Calculated properties

orthorhombic Rb3Li4Mg4H5F10 (Cmmm) by r²SCAN+rVV10 => unit cell volume 593.8 Å³, number of formula units Z 2
orthorhombic Ba2SrNb3O9 (Cmmm) by PBEsol => unit cell volume (30 atoms) 399.5 Å³
Mg4IrPtAl2 (P-6m2) by SCAN+rVV10 => unit cell volume (Z = 1) 137.2 Å³, volume per atom 17.15 Å³
tetragonal MoCo3Al2 (P4/mmm) by EAM (force field) (remark: doubtful: it relaxed to a cell whose proportions differ from the given one's by over 8%) => unit cell volume (Z = 1) 82.86 Å³
tetragonal ScAu4Zn3 (P4/mmm) by r²SCAN+SOC => unit cell volume 131.7 Å³, number of formula units Z 1
Y3Sc3Ni (C2/m) by r2SCAN => unit cell volume 731.6 Å³, number of atoms in the cell 28
La2SCl2 (P-3m1) by PBE => unit cell volume (5 atoms) 153.6 Å³
tetragonal TiPd2Cd (P4/mmm) by PBEsol => unit cell volume (4 atoms) 63.68 Å³
tetragonal K2PtI6 (P4/mnc) by r²SCAN+rVV10 => unit cell volume (Z = 2) 665.8 Å³, volume per atom 36.99 Å³
Al4N3P (P-6m2) by PBEsol+D3(BJ) (remark: doubtful: it relaxed to a cell whose proportions differ from the given one's by over 8%) => unit cell volume 132.1 Å³, number of formula units Z 1, volume per atom 16.52 Å³
cubic KTaSe3 (Pm-3m) by PBEsol => unit cell volume (5 atoms) 128.8 Å³
CaPd2PSi (I4mm) by MACE-MPA-0 (machine-learned potential) => unit cell volume (10 atoms) 173.0 Å³
hexagonal NbAs (P-6m2) by PBEsol => unit cell volume (Z = 1) 34.55 Å³
hexagonal CsNbS2 (P-6m2) by PBEsol => unit cell volume 86.51 Å³, number of formula units Z 1
hexagonal CdSnSe2 (P-6m2) by r²SCAN+rVV10 => unit cell volume 271.3 Å³, number of formula units Z 2
NbW3 (P2/m) by PET-OMAD-S (machine-learned potential) => unit cell volume 64.39 Å³, number of atoms in the cell 4
PbFI (P4/nmm) by vdW-DF3-opt1 (remark: doubtful: it relaxed to a cell whose proportions differ from the given one's by over 8%) => unit cell volume (Z = 2) 156.2 Å³
monoclinic GeF4 (C2/c) by CHGNet 0.3.0+D3(BJ) (machine-learned potential) => unit cell volume (20 atoms) 305.4 Å³
NiCuZnAl (F-43m) by PET-OMat-S (machine-learned potential) => unit cell volume 199.9 Å³, number of atoms in the cell 16, volume per atom 12.49 Å³
monoclinic Pb6CdZnSe8 (P2/m) by MACE-MPA-0 (machine-learned potential) => unit cell volume 454.4 Å³, number of formula units Z 1, volume per atom 28.40 Å³
monoclinic Rb3Fe2Cl8 (C2/m) by r²SCAN+U+rVV10 => unit cell volume (26 atoms) 770.6 Å³
tetragonal AgHg2AlS4 (I-42m) by OFR2 => unit cell volume 371.4 Å³, number of formula units Z 2
rhombohedral LuC3O6H3 (R3m) by PBEsol => unit cell volume (hexagonal axes) 351.9 Å³, number of atoms in the cell 39
tetragonal Ag2Cu2O3 (I41/amd) by r2SCAN => unit cell volume 369.3 Å³, number of formula units Z 4, volume per atom 13.19 Å³
orthorhombic BaSrSb2O4Cl2 (Amm2) by r2SCAN => unit cell volume (20 atoms) 400.3 Å³, volume per atom 20.02 Å³
hexagonal Zn3GaAl (P63mc) by SG4 => unit cell volume (10 atoms) 152.2 Å³
cubic BaSrTi2O6 (Fm-3m) by PBEsol => unit cell volume 494.8 Å³, number of atoms in the cell 40, volume per atom 12.37 Å³
tetragonal CaTiO3 by r²SCAN+D3(BJ) => unit cell volume 221.4 Å³, number of formula units Z 4
monoclinic Bi2Sb3 (Cm) by r²SCAN+rVV10 => unit cell volume (Z = 4) 654.4 Å³, volume per atom 32.72 Å³
rhombohedral Zr2Cu2Zn15 (R-3m) by r2SCAN => unit cell volume (hexagonal axes) 822.5 Å³, number of formula units Z 3
orthorhombic FeCo7 (Pmm2) by MACE-MPA-0 (machine-learned potential) => unit cell volume 88.34 Å³, number of atoms in the cell 8, volume per atom 11.04 Å³
monoclinic Si2O3 (P21/c) by PBEsol => unit cell volume 229.6 Å³, number of atoms in the cell 20